Computed values

compound & symmetry & case & experiment & functional & remark & result \\
\hline
Zr$_{5}$Al$_{3}$C & P6$_{3}$/mcm & - & - & r2SCAN & - & isobaric heat capacity at 300 K 207.0 J/(mol K); specific heat c at T = 300 K 0.376 kJ/(kg K); electronic contribution to the heat capacity 4.5 J/(mol K) \\
NiCr$_{7}$O$_{12}$ & R3c & - & - & r²SCAN+U & - & energy above the ground-state hull 23 meV atom⁻¹; Fermi-level density of states 0.26 per eV per atom; bare Sommerfeld coefficient 12.2 mJ/(mol K²); crystal density 5.28 g/cm3 \\
BaSrSn4 & F-43m & - & - & r2SCAN & - & energy above the ground-state hull 134 meV atom⁻¹; energy of cohesion 3.33 eV per atom; Fermi-level density of states 0.08 per eV per atom; bare Sommerfeld coefficient 1.20 mJ/(mol K²); crystal density 6.09 g/cm3; formation energy with SOC -0.515 eV per atom \\
TiV$_{2}$WSi$_{2}$ & Pm & - & - & PBEsol+DMFT & - & γ$_{el}$ 12.564 mJ/(mol K²) \\
D022 TaNi3 & I4/mmm & - & - & r2SCAN & - & energy above the ground-state hull 0.0 meV atom⁻¹; energy of cohesion 5.82 eV per atom; Fermi-level density of states 0.36 per eV per atom; bare Sommerfeld coefficient 3.44 mJ/(mol K²); crystal density 12.35 g/cm3; formation energy with SOC -0.346 eV per atom \\
Hf$_{3}$TiNi$_{6}$ & Amm2 & - & - & PBEsol+DMFT & - & γ$_{el}$ 13.00 mJ/(mol K²) \\
Ca$_{3}$Cu$_{2}$Sn$_{4}$ & C2/m & - & - & r2SCAN & - & energy above the ground-state hull 11 meV atom⁻¹; energy of cohesion 3.52 eV per atom; Fermi-level density of states 0.35 per eV per atom; bare Sommerfeld coefficient 7.47 mJ/(mol K²); crystal density 5.45 g/cm3; formation energy with SOC -0.513 eV per atom \\
Ag$_{2}$ZnFeF$_{7}$ weberite & - & - & - & r²SCAN+U & - & C$_{V}$,m at 50 K 74 J/(mol K); C$_{V}$,m at 100 K 143 J/(mol K); C$_{V}$,m at 200 K 214 J/(mol K); C$_{V}$,m at 298 K 242 J/(mol K); C$_{V}$,m at 600 K 265 J/(mol K); C$_{V}$,m at 1000 K 271 J/(mol K) \\
CuZn & - & - & - & r2SCAN & - & volume change relative to the constituent elements -3.83 %; energy of formation ΔE$_{f}$ -20.8 kJ/mol; energy with respect to the most stable combination of other phases -1.36 kJ/mol; E 101 GPa; bulk modulus of elasticity 134 GPa; shear modulus 37 GPa \\
TeO3 & R-3c & at 6 GPa & TeO3 (R-3c) at ambient pressure: standard entropy = 63.48 J/(mol K) (298 K) & PBEsol & - & S_298.15 62.96 J/(mol K) \\
HfZr$_{5}$In$_{6}$ & Immm & - & - & r2SCAN & - & energy above the ground-state hull 0.0 meV atom⁻¹; energy of cohesion 4.51 eV per atom; Fermi-level density of states 0.59 per eV per atom; bare Sommerfeld coefficient 16.8 mJ/(mol K²); crystal density 8.39 g/cm3; formation energy with SOC -0.410 eV per atom \\
MgZrPd$_{2}$Ag$_{2}$In$_{2}$ & P$\bar{4}$m2 & - & - & r2SCAN & - & energy above the ground-state hull 44 meV atom⁻¹; energy of cohesion 3.70 eV per atom; Fermi-level density of states 0.33 per eV per atom; bare Sommerfeld coefficient 6.16 mJ/(mol K²); crystal density 8.83 g/cm3 \\
a-S$_{71}$As$_{29}$ & - & - & - & r²SCAN+rVV10 & a learned potential made the glass & vibrational entropy at 300 K 4.04 k_B per atom; zero-point energy per atom 39.1 meV atom⁻¹ \\
LaRu$_{2}$ & P6$_{3}$/mmc & - & LaRu2 (Fd-3m): Sommerfeld coefficient = 51 mJ/(mol K²) (polycrystal) & r2SCAN & - & energy above the ground-state hull 38 meV atom⁻¹; energy of cohesion 5.63 eV per atom; Fermi-level density of states 0.90 per eV per atom; bare Sommerfeld coefficient 6.39 mJ/(mol K²); crystal density 10.03 g/cm3 \\
TiTaAuN & P$\bar{3}$m1 & - & - & r²SCAN, quasi-harmonic to first order, at constant pressure, with the electrons' part, if any & - & C$_{P}$ (r²SCAN, T = 300 K) 88.4 J/(mol K) \\
Pt$_{4}$Zn$_{3}$Al & I4/mmm & - & - & r2SCAN & - & energy above the ground-state hull 2 meV atom⁻¹; energy of cohesion 4.60 eV per atom; Fermi-level density of states 0.19 per eV per atom; bare Sommerfeld coefficient 3.52 mJ/(mol K²); crystal density 14.69 g/cm3; formation energy with SOC -0.724 eV per atom \\